At the r2SCAN level, orthorhombic CoNi2Ge2 (space group Pnma) shows a cell volume (20 atoms) of 249.8 Å³. At the HSEsol level, triclinic Ag4SnGe3P4H12I8Br4 (space group P1) shows a conventional cell volume of 894.2 Å³ and a number of atoms in the cell of 36. At the LDA level, cubic HfMoV4 (space group F-43m) shows a unit cell volume of 344.1 Å³ and a number of formula units Z of 4. According to TM, YCo3B2 (space group P6/mmm) has a conventional cell volume (6 atoms) of 63.62 Å³. According to r2SCAN, rhombohedral La3Hf4N3 (space group R3) has a unit cell volume (hexagonal axes) of 588.0 Å³, a number of atoms in the cell of 30 and a volume per atom of 19.60 Å³. At the r2SCAN level, SnGeO4 (space group Cmmm) shows a unit-cell volume of 128.0 Å³, a number of formula units Z of 2 and a volume per atom of 10.67 Å³. According to MACE-MPA-0 (machine-learned potential), monoclinic CuBi2O6 (space group C2) has a cell volume of 245.0 Å³, a number of formula units Z of 2 and a volume per atom of 13.61 Å³. According to r2SCAN, hexagonal BaAuGa (space group P6_3/mmc) has a unit cell volume of 170.8 Å³ and a number of atoms in the cell of 6. According to r2SCAN, monoclinic ScAlNb2O8 (space group P2) has a unit cell volume of 130.2 Å³, a number of atoms in the cell of 12 and a volume per atom of 10.85 Å³. At the PBEsol level, Hg7Sn (space group Fm-3m) shows a unit cell volume of 755.8 Å³, a number of atoms in the cell of 32 and a volume per atom of 23.62 Å³. At the r2SCAN+D3(BJ)-ATM level, B1 zinc monoxide shows a cell volume V (Z = 4) of 77.18 Å³. At the r2SCAN level, monoclinic MgCd2ZnO4 (space group Cm) shows a cell volume of 221.3 Å³ and a number of atoms in the cell of 16. According to rSCAN, full-Heusler Ba2AuSb has a cell volume V of 571.1 Å³, a number of formula units Z of 4 and a volume per atom of 35.69 Å³. At the LDA level, AlSb (space group F-43m) shows a volume of the unit cell of 230.3 Å³ and a number of formula units Z of 4. At the CHGNet 0.3.0 (machine-learned potential) level, monoclinic lead manganese tungstate (Pb2MnWO6) (space group P2_1/c) (remark: not the ground state) shows a unit-cell volume of 276.8 Å³ and a number of formula units Z of 2. At the vdW-DF-cx level, rhombohedral Cd2Zn4S5Se (space group R3m) shows a cell volume (hexagonal axes) of 799.1 Å³ and a number of formula units Z of 3. According to HSE06, orthorhombic Pt5Ga (space group Cmmm) has a unit cell volume (12 atoms) of 179.4 Å³. At the EAM (force field) level, CoAu3Ni3 (space group Imm2) shows a conventional cell volume (14 atoms) of 191.5 Å³ and a volume per atom of 13.68 Å³. According to r2SCAN, hexagonal Ca4Cu3Zn2P5 (space group P6_3/mmc) has a unit cell volume (Z = 2) of 519.4 Å³ and a volume per atom of 18.55 Å³. At the r2SCAN level, monoclinic MgRuGa2 (space group P2_1/c) shows a unit cell volume (Z = 4) of 263.4 Å³. According to r2SCAN, LiPt3B (space group P-62m) has a unit cell volume (Z = 3) of 206.5 Å³. According to r2SCAN, cubic potassium iodide (KI) (space group Fm-3m) has a volume of the conventional unit cell of 356.8 Å³, a number of atoms in the cell of 8 and a volume per atom of 44.60 Å³. At the LAK level, pyrite-type osmium(IV) sulfide shows a unit cell volume of 184.8 Å³ and a number of atoms in the cell of 12. At the PBEsol level, KLaHf2O6 (space group P4/mmm) shows a unit cell volume of 135.8 Å³ and a number of atoms in the cell of 10. At the MACE-MPA-0 (machine-learned potential) level, cubic Ba2UNiO6 (space group Fm-3m) shows a cell volume (40 atoms) of 603.8 Å³ and a volume per atom of 15.10 Å³. According to PBEsol, Ni3Ge4 (space group R-3m) has a cell volume (hexagonal axes, 21 atoms) of 298.6 Å³. According to r2SCAN, orthorhombic iron monoboride (FeB) (space group Cmcm) has a cell volume (8 atoms) of 64.40 Å³. According to PET-OMat-S (machine-learned potential), C15 MgZn2 (space group Fd-3m) has a cell volume of 401.4 Å³ and a number of formula units Z of 8. At the r2SCAN level, BeGeN2 (space group P-4m2) shows a cell volume of 36.80 Å³ and a number of atoms in the cell of 4. At the PET-OMat-S (machine-learned potential) level, tetragonal NbTi4Mo5 (space group P4/mmm) shows a unit cell volume (Z = 1) of 160.3 Å³. According to LDA, monoclinic Ag2MgGeSe2Te2 (space group C2) has a volume of the conventional unit cell (Z = 2) of 436.6 Å³ and a volume per atom of 27.29 Å³. According to PBEsol0, Rb4STe (space group R-3m) has a conventional cell volume (hexagonal axes) of 784.5 Å³ and a number of formula units Z of 3.